Simulation summary

[CHGNet 0.3.0 (machine-learned potential)] FeSi [F-43m]: unit cell volume (8 atoms) = 132.3 Å³, volume per atom = 16.54 Å³
[r²SCAN+rVV10] C14 ScRu2: unit cell volume = 191.9 Å³, number of atoms in the cell = 12, volume per atom = 15.99 Å³
[r²SCAN+rVV10] Cd2 Se3 Te1 Zn2 [No. 5]: unit cell volume = 426.4 Å³, number of formula units Z = 2, volume per atom = 26.65 Å³
[DFT-r2SCAN] Cu1 Pd6 Ta1 [No. 123]: volume of the conventional unit cell = 117.8 Å³, number of atoms in the cell = 8
[DFT-r2SCAN] P1 Rh1 Y1 [No. 187]: unit cell volume = 55.62 Å³, number of atoms in the cell = 3, volume per atom = 18.54 Å³
[DFT-r2SCAN] Al1 Bi3 In2 [No. 156]: cell volume (Z = 1) = 218.4 Å³
[DFT-r2SCAN] FeCo2Si6 [P-3m1]: cell volume (9 atoms) = 113.5 Å³, volume per atom = 12.61 Å³
[PET-OMat-S (machine-learned potential)] Ni1 Pt1 Te10 [No. 12]: unit-cell volume = 711.8 Å³, number of formula units Z = 2
[AM05] zinc-blende cadmium(II) selenide: volume of the conventional unit cell = 228.9 Å³, number of formula units Z = 4
[rev-vdW-DF2] rock-salt calcium monotelluride: cell volume V (8 atoms) = 254.7 Å³
[DFT-r2SCAN] Co3 Ge2 Ti2 [No. 160]: unit-cell volume (hexagonal axes) = 275.7 Å³, number of atoms in the cell = 21
[MACE-MPA-0 (machine-learned potential)] Y4AlN5 [R-3m]: cell volume (hexagonal axes) = 404.9 Å³, number of formula units Z = 3, volume per atom = 13.50 Å³
[DFT-PBE] rutile germanium(IV) oxide: cell volume V = 58.71 Å³, number of atoms in the cell = 6
[DFT-PBEsol] Cu1 Ni1 Sn8 [No. 21]: unit cell volume = 454.8 Å³, number of atoms in the cell = 20
[r²SCAN+SOC] Ag1 Al2 As1 Se2 [No. 119]: unit cell volume = 289.0 Å³, number of formula units Z = 2
[MACE-MPA-0 (machine-learned potential)] CuAl2-type In2Cu: unit cell volume (12 atoms) = 243.5 Å³, volume per atom = 20.30 Å³
[r²SCAN+SOC] Pt1 Sn6 Sr2 [No. 164]: unit cell volume = 242.6 Å³, number of formula units Z = 1
[DFT (LDA)] Li1 Na2 Sb1 [No. 186]: unit-cell volume (8 atoms) = 196.0 Å³
[MACE-MPA-0 (machine-learned potential)] Ba1 Rb2 Sn2 Te4 [No. 12]: unit cell volume = 752.9 Å³, number of atoms in the cell = 18, volume per atom = 41.83 Å³
[PET-OMat-S (machine-learned potential)] B3 Ni1 Pt2 [No. 12]: unit cell volume (Z = 4) = 261.3 Å³, volume per atom = 10.89 Å³
[r²SCAN+D4] Br2 F1 Sb1 [No. 40]: cell volume V = 462.7 Å³, number of atoms in the cell = 16
[r²SCAN+U] C1 Li1 Mn1 Na2 O7 P1 [No. 1]: volume of the conventional unit cell = 298.2 Å³, number of formula units Z = 2, volume per atom = 11.47 Å³
[MS2] cubic perovskite CaSnO3 [Pm-3m]: volume of the conventional unit cell (Z = 1) = 65.18 Å³, volume per atom = 13.04 Å³
[DFT-PBEsol] Lu2 O7 Os2 [No. 227] (remark: doubtful): unit cell volume = 1019 Å³, number of atoms in the cell = 88